Computed values

Compound  Space group  Functional  Result
As$_{2}$Se$_{2}$S  P$\bar{1}$, triclinic  r2SCAN+rVV10  m*$_{DOS}$ (electrons) 1.2 m_e; effective conduction band density of states (300 K) 3.2e+19 cm^-3; splitting between the lowest and second-lowest conduction bands 0.16 eV; valence-band hole effective mass 0.99 m_e; density of states effective mass of holes 1.9 m_e; effective density of states in the valence band at 300 K 6.8e+19 cm^-3
Na$_{3}$Ba$_{3}$As$_{2}$P  P$\bar{6}$2m, hexagonal  r2SCAN+rVV10  m*$_{DOS}$ (electrons) 0.39 m_e; effective conduction band density of states (300 K) 6.1e+18 cm^-3; splitting between the lowest and second-lowest conduction bands 0.34 eV; valence-band hole effective mass 0.40 m_e; density of states effective mass of holes 0.51 m_e; effective density of states in the valence band at 300 K 9.3e+18 cm^-3
PbCPH$_{6}$Cl$_{3}$  Pm, monoclinic  r2SCAN+rVV10  m*$_{DOS}$ (electrons) 0.56 m_e; effective conduction band density of states (300 K) 1e+19 cm^-3; splitting between the lowest and second-lowest conduction bands 0.08 eV; valence-band hole effective mass 0.32 m_e; density of states effective mass of holes 0.31 m_e; effective density of states in the valence band at 300 K 4.4e+18 cm^-3
SrLa$_{2}$Ta$_{2}$N$_{6}$  I4/mmm, tetragonal  r2SCAN  m*$_{DOS}$ (electrons) 0.70 m_e; effective conduction band density of states (300 K) 1.5e+19 cm^-3; splitting between the lowest and second-lowest conduction bands 0.05 eV; valence-band hole effective mass 0.88 m_e; density of states effective mass of holes 1.8 m_e; effective density of states in the valence band at 300 K 6.2e+19 cm^-3
Rb$_{2}$Zn$_{3}$PuF$_{12}$  R$\bar{3}$m, rhombohedral  r2SCAN  m*$_{DOS}$ (electrons) 33 m_e; effective conduction band density of states (300 K) 4.7e+21 cm^-3; E(next same-spin CB) − E(lowest CB) 0.00 eV; opposite-spin CB edge relative to the overall CB minimum 1.02 eV; valence-band hole effective mass 1.7 m_e; density of states effective mass of holes 3.9 m_e
HfVCl$_{6}$  P$\bar{3}$1c, trigonal  r2SCAN+U+rVV10  m*$_{DOS}$ (electrons) 8.0 m_e; effective conduction band density of states (300 K) 5.6e+20 cm^-3; E(next same-spin CB) − E(lowest CB) 0.00 eV; valence-band hole effective mass 35 m_e; density of states effective mass of holes 25 m_e; effective density of states in the valence band at 300 K 3.1e+21 cm^-3
C$_{10}$H$_{8}$Cl$_{2}$I$_{2}$N$_{2}$Pt  C2/c, monoclinic  r2SCAN+rVV10  m*$_{DOS}$ (electrons) 8.3 m_e; effective conduction band density of states (300 K) 6e+20 cm^-3; splitting between the lowest and second-lowest conduction bands 0.00 eV; valence-band hole effective mass 21 m_e; density of states effective mass of holes 13 m_e; effective density of states in the valence band at 300 K 1.1e+21 cm^-3
K3O6PrSb2  P-3m1  r2SCAN  m*$_{DOS}$ (electrons) 1.3 m_e; effective conduction band density of states (300 K) 3.7e+19 cm^-3; splitting between the lowest and second-lowest conduction bands 0.97 eV; valence-band hole effective mass 1.5 m_e; density of states effective mass of holes 1.5 m_e; effective density of states in the valence band at 300 K 4.4e+19 cm^-3